{"formula": "Y3InO6", "sg": "R-3", "xc": "r2SCAN", "volumetric mass density [g/cc]": 5.48, "energy above the lowest-energy combination of other phases [meV per atom]": 9, "cohesive energy of the solid [eV atom⁻¹]": 6.54}
{"formula": "Zr4SrN5", "sg": "R-3m, rhombohedral", "xc": "PBEsol", "volumetric mass density [g/cc]": 6.84, "energy above the lowest-energy combination of other phases [meV per atom]": 6, "density of states at the Fermi level [per eV per atom]": 0.29}
{"formula": "L10 PtCr", "xc": "r²SCAN+rVV10", "volumetric mass density [g/cc]": 14.51, "energy above the lowest-energy combination of other phases [meV per atom]": -155, "cohesive energy of the solid [eV atom⁻¹]": 5.37, "density of states at the Fermi level [per eV per atom]": 0.53}
{"formula": "Ti5KO4Te2", "sg": "P4/mmm, tetragonal", "xc": "r2SCAN", "volumetric mass density [g/cc]": 4.79, "energy above the lowest-energy combination of other phases [meV per atom]": 42, "cohesive energy of the solid [eV atom⁻¹]": 5.55, "density of states at the Fermi level [per eV per atom]": 0.51}
{"formula": "LiCa6Ni2", "sg": "Immm", "xc": "r2SCAN", "volumetric mass density [g/cc]": 2.25, "energy above the lowest-energy combination of other phases [meV per atom]": 34, "cohesive energy of the solid [eV atom⁻¹]": 2.63, "density of states at the Fermi level [per eV per atom]": 0.70}
{"formula": "PbGeF6", "sg": "R-3", "xc": "r2SCAN", "volumetric mass density [g/cc]": 6.50, "energy above the lowest-energy combination of other phases [meV per atom]": -77, "cohesive energy of the solid [eV atom⁻¹]": 4.18}
{"formula": "Sc2Ba2O5", "sg": "Ima2, orthorhombic", "xc": "r2SCAN", "volumetric mass density [g/cc]": 5.03, "energy above the lowest-energy combination of other phases [meV per atom]": 33, "cohesive energy of the solid [eV atom⁻¹]": 6.33}
{"formula": "PbCo5Ge", "sg": "P4/mmm, tetragonal", "xc": "PBEsol", "volumetric mass density [g/cc]": 10.47, "avg. NN distance rNN [Å]": 2.409, "a [Å]": 3.847, "unit-cell parameter c [Å]": 6.158, "average distance from the Co site to the atoms in its nearest-neighbour shell [Å]": 2.520}
{"formula": "WVN3", "sg": "Pmc21, orthorhombic", "xc": "r2SCAN", "volumetric mass density [g/cc]": 9.48, "cohesive energy of the solid [eV atom⁻¹]": 6.17, "density of states at the Fermi level [per eV per atom]": 0.038}
{"formula": "In6AgY", "sg": "Cmmm, orthorhombic", "xc": "r2SCAN", "remark": "elastically unstable", "volumetric mass density [g/cc]": 7.47}
{"formula": "Ti2SeS", "sg": "P-3m1, trigonal", "case": "2 + 2 superlattice", "xc": "r2SCAN", "volumetric mass density [g/cc]": 5.375, "avg. NN distance rNN [Å]": 2.521, "a [Å]": 3.348, "unit-cell parameter c [Å]": 13.16, "average distance between Se and its 6 nearest neighbours [Å]": 2.588, "average distance between S and its 6 nearest neighbours [Å]": 2.490}
{"formula": "ZrHf4C5", "sg": "I4/m, tetragonal", "xc": "r²SCAN+rVV10", "volumetric mass density [g/cc]": 11.46, "energy above the lowest-energy combination of other phases [meV per atom]": 3, "cohesive energy of the solid [eV atom⁻¹]": 8.25, "density of states at the Fermi level [per eV per atom]": 0.12}
{"formula": "Rh3Fe2Si", "sg": "Cmmm, orthorhombic", "xc": "r2SCAN", "volumetric mass density [g/cc]": 9.48}
{"formula": "VAlSeS3", "sg": "Cm, monoclinic", "xc": "r²SCAN+rVV10", "volumetric mass density [g/cc]": 3.52, "energy above the lowest-energy combination of other phases [meV per atom]": 64, "cohesive energy of the solid [eV atom⁻¹]": 4.42}
{"formula": "PF3", "sg": "Ama2, orthorhombic", "xc": "r²SCAN+D3(BJ)", "volumetric mass density [g/cc]": 2.119, "avg. NN distance rNN [Å]": 1.580, "shortest bond length from P to its first coordination sphere [Å]": 1.580, "maximum first-shell bond length around phosphorus [Å]": 1.583}
{"formula": "Fe5Ge3", "sg": "Cmcm, orthorhombic", "xc": "r2SCAN", "volumetric mass density [g/cc]": 8.07}
{"formula": "Te59As41 glass", "xc": "r²SCAN+rVV10", "remark": "a learned potential made the glass", "gravimetric density [g/cc]": 5.383, "average coordination number": 2.49, "mean bond length [Å]": 2.659, "energy of formation ΔEf [eV atom⁻¹]": 0.116}
{"formula": "Se60Te32Ge8 glass", "xc": "r²SCAN+rVV10", "remark": "a learned potential made the glass", "gravimetric density [g/cc]": 4.864, "Young's modulus E [GPa]": 15.981, "average coordination number": 2.292, "mean bond length [Å]": 2.523, "energy of formation ΔEf [eV atom⁻¹]": 0.028}
{"formula": "LiHg22Cd8CmS32", "sg": "P-42m", "xc": "r²SCAN+rVV10", "volumetric mass density [g/cc]": 6.72, "energy above the lowest-energy combination of other phases [meV per atom]": 52, "cohesive energy of the solid [eV atom⁻¹]": 2.49}
{"formula": "AuPtAgO2", "sg": "P-3m1, trigonal", "xc": "r2SCAN", "volumetric mass density [g/cc]": 12.18, "energy above the lowest-energy combination of other phases [meV per atom]": 76, "cohesive energy of the solid [eV atom⁻¹]": 3.87, "density of states at the Fermi level [per eV per atom]": 0.13}
{"formula": "Hf3InN", "sg": "Cmcm", "xc": "r2SCAN", "volumetric mass density [g/cc]": 12.47, "energy above the lowest-energy combination of other phases [meV per atom]": -32, "cohesive energy of the solid [eV atom⁻¹]": 6.22, "density of states at the Fermi level [per eV per atom]": 0.41}
{"formula": "Si0.87Al0.13O0.58N0.9 glass", "xc": "r²SCAN+rVV10", "remark": "a learned potential made the glass", "specific mass [g/cc]": 2.90}
{"formula": "MgTeO3", "sg": "Pbca, orthorhombic", "xc": "r²SCAN+rVV10", "volumetric mass density [g/cc]": 4.66, "energy above the lowest-energy combination of other phases [meV per atom]": 23, "cohesive energy of the solid [eV atom⁻¹]": 4.51}
{"formula": "Zn12CuLa", "sg": "Fm-3c, cubic", "xc": "r2SCAN", "volumetric mass density [g/cc]": 7.63, "energy above the lowest-energy combination of other phases [meV per atom]": -28, "cohesive energy of the solid [eV atom⁻¹]": 2.10, "density of states at the Fermi level [per eV per atom]": 0.14}
{"formula": "ZnGeF6", "sg": "R-3, rhombohedral", "xc": "r2SCAN", "volumetric mass density [g/cc]": 4.43, "energy above the lowest-energy combination of other phases [meV per atom]": -99, "cohesive energy of the solid [eV atom⁻¹]": 3.98}
{"formula": "NiPtS2", "sg": "Pmc21", "xc": "r²SCAN+rVV10", "volumetric mass density [g/cc]": 8.44, "energy above the lowest-energy combination of other phases [meV per atom]": 28, "cohesive energy of the solid [eV atom⁻¹]": 4.78}
{"formula": "Ga5Ni6Sc2", "sg": "Pm-3, cubic", "xc": "r2SCAN", "volumetric mass density [g/cc]": 7.56, "energy above the lowest-energy combination of other phases [meV per atom]": -1, "cohesive energy of the solid [eV atom⁻¹]": 4.41, "density of states at the Fermi level [per eV per atom]": 0.62}
{"formula": "Sc2O3", "sg": "C2/m, monoclinic", "xc": "r2SCAN", "volumetric mass density [g/cc]": 3.81, "energy above the lowest-energy combination of other phases [meV per atom]": 81, "cohesive energy of the solid [eV atom⁻¹]": 7.08, "lab value": "Sc2O3 (Ia-3): density 3.864 g/cm³ (powder, given as specific gravity), cohesive energy 7.07 eV per atom (heats of formation)"}
{"formula": "Ru3Ti3AsP2", "sg": "Cm, monoclinic", "xc": "r²SCAN+rVV10", "volumetric mass density [g/cc]": 7.76, "energy above the lowest-energy combination of other phases [meV per atom]": -5, "cohesive energy of the solid [eV atom⁻¹]": 6.03, "density of states at the Fermi level [per eV per atom]": 0.49}
{"formula": "amorphous Sb24In18Se58", "xc": "r²SCAN+rVV10", "remark": "a learned potential made the glass", "gravimetric density [g/cc]": 5.372, "Young's modulus E [GPa]": 25.493, "average coordination number": 3.115, "mean bond length [Å]": 2.679, "energy of formation ΔEf [eV atom⁻¹]": -0.351}
{"formula": "Mo12Zr6O47Te", "sg": "Cm, monoclinic", "xc": "r²SCAN+rVV10", "volumetric mass density [g/cc]": 4.05, "cohesive energy of the solid [eV atom⁻¹]": 6.17}
{"formula": "Y4Au3Sb", "sg": "I4/mmm", "xc": "PBEsol", "volumetric mass density [g/cc]": 9.537, "avg. NN distance rNN [Å]": 3.045, "a [Å]": 5.057, "unit-cell parameter c [Å]": 14.55, "⟨dNN⟩ (Y site, 14-fold coordination) [Å]": 3.322}